Simulation summary

DFT-PBEsol run on CuPdAs (F-43m) finished: unit cell volume = 189.4 Å³, number of atoms in the cell = 12
DFT-PBE run on hcp Li (P63/mmc) finished: unit cell volume = 40.16 Å³, number of atoms in the cell = 2
HISS run on Cu4GeHg2S8Si (Pm, #6) finished: unit cell volume (16 atoms) = 314.1 Å³, volume per atom = 19.63 Å³
SevenNet-0 (machine-learned potential) run on Ti2VAu (P4/mmm) finished: unit cell volume (4 atoms) = 64.82 Å³
DFT (r2SCAN) run on monoclinic Cu2S3Si finished: unit cell volume = 418.1 Å³, number of formula units Z = 4
DFT (r2SCAN) run on VCrMn2 (Fm-3m) finished: unit cell volume (Z = 4) = 221.4 Å³
PET-MAD-S 1.6 (machine-learned potential) run on LaPd2As2 (lanthanum palladium arsenide) (I4/mmm, #139) finished: unit cell volume (10 atoms) = 195.1 Å³
DFT (LDA) run on BiGeTe3 (P-31m, #162) finished: unit cell volume (Z = 2) = 317.3 Å³, volume per atom = 31.73 Å³